Calculated properties

Q: What does r²SCAN with HSE06 band edges give for V_Zn in Zn₂GaPN₄ in I4̄ (site 2c at 0 0.5 0.25) (remark: further charges may be stable)?
A: The zero phonon line (electron capture at charge -1) is 2.45 eV, the relaxation energy (electron capture at charge -1) is 0.68 eV, the mean phonon energy (electron capture at charge -1) is 79 meV, the lower bound on the Huang Rhys factor (electron capture at charge -1) is 8.6, the classical barrier to nonradiative capture (electron capture at charge -1) is 1.16 eV and the emission peak if radiative (electron capture at charge -1) is 1.77 eV.

Q: What does r²SCAN+rVV10 with HSE06 band edges give for B_Si in SiSe₂ in P2₁/c (site 4e at 0.16 0.15 0.28) (remark: further charges may be stable)?
A: The zero phonon line (electron capture at charge 0) is 2.02 eV, the relaxation energy (electron capture at charge 0) is 0.55 eV, the mean phonon energy (electron capture at charge 0) is 35 meV, the lower bound on the Huang Rhys factor (electron capture at charge 0) is 15.7, the classical barrier to nonradiative capture (electron capture at charge 0) is 0.97 eV and the emission peak if radiative (electron capture at charge 0) is 1.46 eV.

Q: What does hybrid DFT (HSE06) give for a vanadium substitutional on Ti in Ruddlesden–Popper Sr₃Ti₂O₇ in I4/mmm?
A: The zero phonon line (hole capture at charge 0) is 1.81 eV, the relaxation energy (hole capture at charge 0) is 0.99 eV, the mean phonon energy (hole capture at charge 0) is 84 meV, the lower bound on the Huang Rhys factor (hole capture at charge 0) is 11.9, the classical barrier to nonradiative capture (hole capture at charge 0) is 0.17 eV and the emission peak if radiative (hole capture at charge 0) is 0.81 eV.

Q: What does r²SCAN with HSE06 band edges give for Oᵢ in BaAs₂O₆ in C2/c?
A: The zero phonon line (electron capture at charge -1) is 2.52 eV, the relaxation energy (electron capture at charge -1) is 1.66 eV, the mean phonon energy (electron capture at charge -1) is 53 meV, the lower bound on the Huang Rhys factor (electron capture at charge -1) is 31.0, the classical barrier to nonradiative capture (electron capture at charge -1) is 0.11 eV and the emission peak if radiative (electron capture at charge -1) is 0.86 eV.

Task: estimate the r²SCAN with HSE06 band edges result for F_O in Ba₂Hf₃O₈ in C2/m (site 8j at 0.09 0.22 0.89).
Answer: zero phonon line (hole capture at charge 0) 4.93 eV, relaxation energy (hole capture at charge 0) 1.25 eV, mean phonon energy (hole capture at charge 0) 57 meV, lower bound on the Huang Rhys factor (hole capture at charge 0) 22.1, classical barrier to nonradiative capture (hole capture at charge 0) 2.70 eV and emission peak if radiative (hole capture at charge 0) 3.68 eV

Task: estimate the r²SCAN with HSE06 band edges result for Be_B in cristobalite-type BAsO₄ (remark: further charges may be stable).
Answer: zero phonon line (electron capture at charge 0) 5.22 eV, relaxation energy (electron capture at charge 0) 1.31 eV, mean phonon energy (electron capture at charge 0) 83 meV, lower bound on the Huang Rhys factor (electron capture at charge 0) 15.8, classical barrier to nonradiative capture (electron capture at charge 0) 2.91 eV and emission peak if radiative (electron capture at charge 0) 3.91 eV

Q: What does r²SCAN with HSE06 band edges give for F_O in TiSi₂O₆ in C2/c (site 8f at 0.14 0.24 0.22) (remark: further charges may be stable)?
A: The zero phonon line (hole capture at charge 0) is 3.97 eV, the relaxation energy (hole capture at charge 0) is 0.89 eV, the mean phonon energy (hole capture at charge 0) is 91 meV, the lower bound on the Huang Rhys factor (hole capture at charge 0) is 9.7, the classical barrier to nonradiative capture (hole capture at charge 0) is 2.67 eV and the emission peak if radiative (hole capture at charge 0) is 3.08 eV.

Task: estimate the r²SCAN with HSE06 band edges result for V_Hf in CaHfTi₂O₇ in P1̄ (site 2i at 0.25 1.0 0.48).
Answer: zero phonon line (electron capture at charge 0) 2.37 eV, relaxation energy (electron capture at charge 0) 1.27 eV, mean phonon energy (electron capture at charge 0) 92 meV, lower bound on the Huang Rhys factor (electron capture at charge 0) 13.8, classical barrier to nonradiative capture (electron capture at charge 0) 0.24 eV and emission peak if radiative (electron capture at charge 0) 1.10 eV

Q: What does r²SCAN with HSE06 band edges give for V_O in ZnAl₁₀O₁₆ in R3m (site 9b at 0.19 0.81 0.02) (remark: further charges may be stable)?
A: The zero phonon line (electron capture at charge +2) is 3.37 eV, the relaxation energy (electron capture at charge +2) is 1.54 eV, the mean phonon energy (electron capture at charge +2) is 56 meV, the lower bound on the Huang Rhys factor (electron capture at charge +2) is 27.4, the classical barrier to nonradiative capture (electron capture at charge +2) is 0.54 eV and the emission peak if radiative (electron capture at charge +2) is 1.83 eV.

Q: What does r²SCAN with HSE06 band edges give for N_O in zircon-type HoAsO₄?
A: The zero phonon line (electron capture at charge 0) is 3.13 eV, the relaxation energy (electron capture at charge 0) is 1.12 eV, the mean phonon energy (electron capture at charge 0) is 61 meV, the lower bound on the Huang Rhys factor (electron capture at charge 0) is 18.4 and the emission peak if radiative (electron capture at charge 0) is 2.02 eV.

Task: estimate the r²SCAN with HSE06 band edges result for O vacancy in HfTiO4 in I41/a (remark: further charges may be stable).
Answer: zero phonon line (hole capture at charge +1) 3.48 eV, relaxation energy (hole capture at charge +1) 1.32 eV, mean phonon energy (hole capture at charge +1) 52 meV, classical barrier to nonradiative capture (hole capture at charge +1) 0.88 eV, emission peak if radiative (hole capture at charge +1) 2.16 eV and emission width at 300 K (hole capture at charge +1) 0.71 eV

Task: estimate the r²SCAN with HSE06 band edges result for Cd_Ge in zinc-blende GeSi.
Answer: zero phonon line (electron capture at charge 0) 0.73 eV, relaxation energy (electron capture at charge 0) 0.15 eV, mean phonon energy (electron capture at charge 0) 36 meV, lower bound on the Huang Rhys factor (electron capture at charge 0) 4.1, classical barrier to nonradiative capture (electron capture at charge 0) 0.56 eV and emission peak if radiative (electron capture at charge 0) 0.58 eV

Task: estimate the r²SCAN with HSE06 band edges result for Cl_O in Na₂Sb₄O₇ in C2/c (site 8f at 0.21 0.32 0.04) (remark: further charges may be stable).
Answer: zero phonon line (hole capture at charge -1) 2.20 eV, relaxation energy (hole capture at charge -1) 0.88 eV, mean phonon energy (hole capture at charge -1) 46 meV, lower bound on the Huang Rhys factor (hole capture at charge -1) 19.1, classical barrier to nonradiative capture (hole capture at charge -1) 0.50 eV and emission peak if radiative (hole capture at charge -1) 1.32 eV

Q: What does r²SCAN with HSE06 band edges give for Al_Zr in Mg₆ZrO₈ in Fm3̄m (remark: further charges may be stable; The perfect crystal gains by a distortion that a defect or a carrier set off in another calculation, so it is probably unstable at 0 K, and these numbers are for the undistorted form; Its formation energy is below zero at every Fermi level, so either the crystal takes up this defect in bulk, or a competing phase that would limit it isn't listed)?
A: The zero phonon line (electron capture at charge 0) is 4.73 eV, the relaxation energy (electron capture at charge 0) is 1.61 eV, the mean phonon energy (electron capture at charge 0) is 62 meV, the lower bound on the Huang Rhys factor (electron capture at charge 0) is 25.9, the classical barrier to nonradiative capture (electron capture at charge 0) is 1.52 eV and the emission peak if radiative (electron capture at charge 0) is 3.13 eV.

Task: estimate the r²SCAN with HSE06 band edges result for Fe_Ag in K₂Ag₄S₃ in C2/m (site 4i at 0.49 0 0.62) (remark: further charges may be stable).
Answer: zero phonon line (hole capture at charge +1) 0.44 eV, relaxation energy (hole capture at charge +1) 0.38 eV, mean phonon energy (hole capture at charge +1) 22 meV, lower bound on the Huang Rhys factor (hole capture at charge +1) 17.1 and classical barrier to nonradiative capture (hole capture at charge +1) 0.00 eV

Task: estimate the r²SCAN with HSE06 band edges result for V_H in Na₂Li(NH₂)₃ in P4₂/m (site 8k at 0.24 0.31 0.43).
Answer: zero phonon line (hole capture at charge -1) 2.19 eV, relaxation energy (hole capture at charge -1) 1.30 eV, mean phonon energy (hole capture at charge -1) 55 meV, lower bound on the Huang Rhys factor (hole capture at charge -1) 23.5, classical barrier to nonradiative capture (hole capture at charge -1) 0.15 eV and emission peak if radiative (hole capture at charge -1) 0.88 eV

Task: estimate the r²SCAN+rVV10 with HSE06 band edges result for As on Se's site in In2Se3 in Cc (site 4a at 0.18 0.08 0.39).
Answer: zero phonon line (electron capture at charge 0) 1.13 eV, relaxation energy (electron capture at charge 0) 0.20 eV, mean phonon energy (electron capture at charge 0) 16 meV and emission peak if radiative (electron capture at charge 0) 0.93 eV

Task: estimate the r²SCAN with HSE06 band edges result for Ag vacancy in Ag2SeF6 in P42/mnm (remark: further charges may be stable; By its imaginary polar vibration the perfect crystal would distort at 0 K, and these numbers are for the undistorted form; Its formation energy is below zero at every Fermi level, so either the crystal takes up this defect in bulk, or a competing phase that would limit it isn't listed).
Answer: zero phonon line (electron capture at charge 0) 2.04 eV, classical barrier to nonradiative capture (electron capture at charge 0) 0.21 eV, emission peak if radiative (electron capture at charge 0) 0.95 eV and emission width at 300 K (electron capture at charge 0) 0.64 eV

Task: estimate the r²SCAN with HSE06 band edges result for Cl_O in Cu₂WO₄ in P1̄ (site 2i at 0.49 0.45 0.66).
Answer: zero phonon line (hole capture at charge 0) 1.26 eV, relaxation energy (hole capture at charge 0) 0.35 eV, mean phonon energy (hole capture at charge 0) 54 meV and emission peak if radiative (hole capture at charge 0) 0.91 eV

Q: What does r²SCAN with HSE06 band edges give for V_H in LiZn(CO₃)(OH) in Pmn2₁?
A: The zero phonon line (electron capture at charge 0) is 3.62 eV.

Q: What does r²SCAN with HSE06 band edges give for a vanadium substitutional on Ru in Ru₃Al₂Si₃ in P1̄ (site 2i at 0.04 0.29 0.42) (remark: further charges may be stable)?
A: The zero phonon line (hole capture at charge -3) is 0.32 eV, the relaxation energy (hole capture at charge -3) is 0.11 eV, the emission peak if radiative (hole capture at charge -3) is 0.21 eV and the emission width at 300 K (hole capture at charge -3) is 0.18 eV.

Q: What does r²SCAN with HSE06 band edges give for interstitial O in Zr5Ti7O24 in Pc?
A: The zero phonon line (hole capture at charge -1) is 2.59 eV and the relaxation energy (hole capture at charge -1) is 1.95 eV.

Task: estimate the r²SCAN with HSE06 band edges result for W on Ta's site in Sr2TaN3 in C2/c.
Answer: zero phonon line (hole capture at charge 0) 2.60 eV, relaxation energy (hole capture at charge 0) 0.59 eV, mean phonon energy (hole capture at charge 0) 72 meV, lower bound on the Huang Rhys factor (hole capture at charge 0) 8.2, classical barrier to nonradiative capture (hole capture at charge 0) 1.72 eV and emission peak if radiative (hole capture at charge 0) 2.01 eV

Task: estimate the r²SCAN+rVV10 with HSE06 band edges result for F on Se's site in BiAl2Se4 in P4/nnc (remark: further charges may be stable).
Answer: zero phonon line (hole capture at charge -1) 1.92 eV, relaxation energy (hole capture at charge -1) 1.09 eV, mean phonon energy (hole capture at charge -1) 16 meV, lower bound on the Huang Rhys factor (hole capture at charge -1) 67.5, classical barrier to nonradiative capture (hole capture at charge -1) 0.16 eV and emission peak if radiative (hole capture at charge -1) 0.83 eV